Simulation summary

With MACE-MPA-0 (machine-learned potential), we obtain for Mg₃HgS₂Se₂ (space group #156) a unit cell volume of 209.7 Å³, a number of formula units Z of 1 and a volume per atom of 26.22 Å³.
With PET-OMAD-S (machine-learned potential), we obtain for Ga₃ZnAu₂ (space group #132) a unit cell volume (12 atoms) of 220.8 Å³.
Calculations on CuS (space group P63mc) with AM05 yield a unit cell volume (Z = 6) of 205.5 Å³.
Calculations on α-sodium ferrite with PBEsol (remark: not the ground state) yield a unit cell volume (hexagonal axes, Z = 3) of 125.9 Å³ and a volume per atom of 10.50 Å³.
With PBEsol, we obtain for HfY₂N₂ (space group #166) a unit cell volume (hexagonal axes, 15 atoms) of 243.8 Å³ and a volume per atom of 16.25 Å³.
Calculations on Si₂OSe₃ (space group #118) with r2SCAN yield a unit cell volume of 602.9 Å³, a number of atoms in the cell of 24 and a volume per atom of 25.12 Å³.
With HSE06, we obtain for RhRb₃Cl₆ (space group #164) a unit cell volume (10 atoms) of 360.7 Å³ and a volume per atom of 36.07 Å³.
With r2SCAN, we obtain for AlPtSc₂ (space group #123) a unit cell volume of 73.64 Å³ and a number of formula units Z of 1.
With r2SCAN, we obtain for Au₂AgPd₃ (space group #65) a unit cell volume (Z = 4) of 386.4 Å³ and a volume per atom of 16.10 Å³.
Calculations on GeSi₃ (space group #31) with PBE yield a unit cell volume of 170.0 Å³, a number of atoms in the cell of 8 and a volume per atom of 21.25 Å³.
With PBEsol, we obtain for Co₃Zr₃Ge₂Si (space group #174) a unit cell volume (Z = 1) of 133.3 Å³.
Calculations on HgCd₃S₃Te (space group #156) with HISS yield a unit cell volume (8 atoms) of 219.0 Å³.
Calculations on Bi₈Ge₆O₂₅ (space group #1) with HSE06 yield a unit cell volume (39 atoms) of 611.5 Å³ and a volume per atom of 15.68 Å³.
Calculations on GaCo₃Mn₂S₈ (space group #166) with MACE-MPA-0 (machine-learned potential) (remark: not the ground state) yield a unit cell volume (hexagonal axes) of 693.8 Å³ and a number of formula units Z of 3.
With r2SCAN, we obtain for Ti2Nb3N5 (space group P-6m2) a unit cell volume (Z = 1) of 105.9 Å³.
With PBEsol, we obtain for Ga₃Nb₄ (space group #139) a unit cell volume of 234.1 Å³ and a number of atoms in the cell of 14.